Calculated properties

trigonal BaKO4V [P-3m1]
functional: hybrid DFT (HSE06)
calculated band gap: 5.52 eV